DFT results

RbAgFeF6 (Cccm) (couplings: orders-hse06, transition: Néel, kelvin: 300) was studied in HSE06 fit to orders, Monte Carlo (remark: classical, and 622 K with the quantum factor), where its Néel temperature TN from a fit to HSE06 energies of magnetic orderings equals 263 K.